When Cu3Ni(OH)6Cl2 (R-3m) is calculated with r2SCAN+U, the S_vib(50 K) is 22 J/(mol K), the S_vib(100 K) is 77 J/(mol K), the S_vib(200 K) is 194 J/(mol K), the S_vib(298 K) is 293 J/(mol K), the S_vib(600 K) is 517 J/(mol K) and the S_vib(1000 K) is 707 J/(mol K).

We ran DFT (r2SCAN) on Ni3Cu3Zn2 (Pmmm) and found that its energy above the convex hull is 14 meV per atom, its atomization energy per atom is 3.69 eV per atom, its DOS at EF is 0.39 per eV per atom, its γ_bare is 7.28 mJ/(mol K²) and its crystal density is 9.09 g cm⁻³.

When BaAgSF (P4/nmm) is calculated with DFT (r2SCAN), the S_vib(50 K) is 24.8 J/(mol K), the S_vib(100 K) is 61.6 J/(mol K), the S_vib(200 K) is 117.2 J/(mol K), the S_vib(298 K) is 154.0 J/(mol K), the S_vib(600 K) is 222.0 J/(mol K) and the S_vib(1000 K) is 272.4 J/(mol K).

We ran DFT (r2SCAN) on Hf3TiN4 (R-3m) and found that its isochoric molar heat capacity at 50 K is 28.8 J/(mol K), its isochoric molar heat capacity at 100 K is 71.2 J/(mol K), its isochoric molar heat capacity at 200 K is 125.6 J/(mol K), its isochoric molar heat capacity at 298 K is 156.8 J/(mol K), its isochoric molar heat capacity at 600 K is 186.4 J/(mol K) and its isochoric molar heat capacity at 1000 K is 194.4 J/(mol K).

When Pd4AgZn5 (P4/mmm) is calculated with DFT (r2SCAN), the energy above the convex hull is 15 meV per atom, the atomization energy per atom is 3.14 eV per atom, the DOS at EF is 0.25 per eV per atom, the γ_bare is 5.9 mJ/(mol K²) and the crystal density is 10.01 g cm⁻³.

When BaCoGe (P4/nmm) is calculated with PBEsol+DMFT, the Sommerfeld coefficient γ is 7.218 mJ/(mol K²).

When NaNd4Ga6Al6 (Im-3m) is calculated with a learned potential, quasi-harmonic to first order, at constant pressure, on a structure that the potential relaxed and DFT didn't, the Cp at 300 K (MLIP) is 410 J/(mol K).

We ran DFT (r2SCAN) on V2Cr3 (I4/mmm) and found that its energy above the convex hull is 25 meV per atom, its atomization energy per atom is 3.94 eV per atom, its DOS at EF is 0.77 per eV per atom, its γ_bare is 9.10 mJ/(mol K²) and its crystal density is 6.72 g cm⁻³.

When Pd3Zn (Pm-3m) is calculated with DFT (r2SCAN), the energy above the convex hull is 47 meV per atom, the atomization energy per atom is 3.76 eV per atom, the DOS at EF is 1.00 per eV per atom, the γ_bare is 9.44 mJ/(mol K²) and the crystal density is 11 g cm⁻³.

We ran DFT (r2SCAN) on HfZrPdCu (Amm2) and found that its energy above the convex hull is 45 meV per atom, its atomization energy per atom is 5.40 eV per atom, its DOS at EF is 0.70 per eV per atom, its γ_bare is 6.56 mJ/(mol K²), its crystal density is 10.12 g cm⁻³ and its energy of formation including the spin-orbit interaction is -0.393 eV per atom.

When AuScS2 (R-3m) is calculated with DFT (r2SCAN), the isochoric molar heat capacity at 50 K is 30.0 J/(mol K), the isochoric molar heat capacity at 100 K is 54.8 J/(mol K), the isochoric molar heat capacity at 200 K is 81.2 J/(mol K), the isochoric molar heat capacity at 298 K is 90.0 J/(mol K), the isochoric molar heat capacity at 600 K is 97.2 J/(mol K) and the isochoric molar heat capacity at 1000 K is 98.8 J/(mol K).

We ran r2SCAN, harmonic on Sr2Pt8P (Amm2) and found that its vib. entropy (298 K, r2SCAN) is 438 J/(mol K), its maximum Γ-point phonon frequency ω_max (r²SCAN, no non-analytic term correction) is 442 cm^-1, its largest imaginary phonon frequency (r2SCAN, given as negative, 0 if none) is 0 cm^-1, its lowest zone-center optical phonon frequency from r2SCAN (imaginary modes shown as negative) is 53 cm^-1, its avg. phonon freq. (DFT, r2SCAN) is 136 cm^-1 and its zero-point vibrational energy (ZPVE) from the r2SCAN meta-GGA is 25.2 meV per atom.

When NaNbS2 (P63/mmc) is calculated with PET-OMAD-S (machine-learned potential), the entropy at 298.15 K is 100.12 J/(mol K).

We ran r2SCAN+U on K2MnV2O7 (P-421m) and found that its isochoric molar heat capacity at 50 K is 67 J/(mol K), its isochoric molar heat capacity at 100 K is 128 J/(mol K), its isochoric molar heat capacity at 200 K is 194 J/(mol K), its isochoric molar heat capacity at 298 K is 230 J/(mol K), its isochoric molar heat capacity at 600 K is 275 J/(mol K) and its isochoric molar heat capacity at 1000 K is 289 J/(mol K).

Measurements on ZrO2 (P42/nmc) find a heat capacity of 51.6 J/(mol K) (tetragonal, ceramic, 298 K). We ran DFT (r2SCAN) on zirconia (ZrO2) (P42/nmc) and found that its isochoric molar heat capacity at 50 K is 7.2 J/(mol K), its isochoric molar heat capacity at 100 K is 22.2 J/(mol K), its isochoric molar heat capacity at 200 K is 44.4 J/(mol K), its isochoric molar heat capacity at 298 K is 56.4 J/(mol K), its isochoric molar heat capacity at 600 K is 69.3 J/(mol K) and its isochoric molar heat capacity at 1000 K is 72.6 J/(mol K).

We ran PBEsol+DMFT on BC2V6 (R-3) (biaxial ε∥ = +0.5%, (0001) plane) and found that its Sommerfeld coefficient γ is 24.111 mJ/(mol K²).